Calculated properties

Formula	Space group	System	Method	Remark	Result
Ga1 Pt2 Sc6	Immm	-	DFT-r2SCAN	-	3d-projected electron count per Sc site in the occupied bands 1.8; normalized first moment of the occupied Sc 3d projected density of states about EF -1.65 eV; 5d-projected electron count per Pt site in the occupied bands 8.9; normalized first moment of the occupied Pt 5d projected density of states about EF -4.15 eV; 4s-projected electron count per Ga site in the occupied bands 1.3; normalized first moment of the occupied Ga 4s projected density of states about EF -6.39 eV
lithium niobite	R3m	hole-type charge carriers	HSE06+SOC	-	Seebeck coefficient α for a doping density of 1e+18/cm³ at 900 K 602 μV/K; Seebeck coefficient α for a doping density of 1e+19/cm³ at 900 K 405 μV/K; Seebeck coefficient α for a doping density of 1e+20/cm³ at 900 K 217 μV/K; Seebeck coefficient α for a doping density of 1e+21/cm³ at 900 K 99 μV/K
F6 Na2 Pu1 Tl1	R3	-	DFT-r2SCAN	-	heat of formation -3.16 eV per atom
Nb3 Ni4 Ru5	Pmmm	-3% equibiaxial strain in (100)	DFT-PBEsol	-	calculated band gap Eg 0.00 eV
Ba2 Po2 S2 Si1	P2₁/m	-	r2SCAN+rVV10	-	average Bader volume per Ba atom 27.6 Å³; average Bader volume per Si atom 11.9 Å³; average Bader volume per Po atom 48.8 Å³; average Bader volume per S atom 30.8 Å³
Sb4O4(SO4)(OH)2	Pca21	Sb vacancy, site 4a at 0.1 0.41 0.16, in equilibrium with the phases into which the crystal would decompose	r2SCAN with HSE06 band edges	-	formation energy in the +1 charge state with the Fermi level at the valence band maximum 1.94 eV; formation energy in the -2 charge state with the Fermi level at the valence band maximum 6.22 eV; formation energy in the -3 charge state with the Fermi level at the valence band maximum 7.84 eV
TaN(101̄1) [P6̄2m]/cubic Cs₂ZrCl₆(100)	-	-	r2SCAN+rVV10	this method failed a lab check: work of separation	work per unit area to separate the interface into two free surfaces 0.36 J/m²
W2AlInO8	Cm	-	PET-OMat-S (machine-learned potential)	doubtful: it relaxed to a cell whose proportions differ from the given one's by over 8%	transverse acoustic velocity vT in polycrystalline form 3.515 km s⁻¹; Debye temperature ΘD from the average sound velocity 516.7 K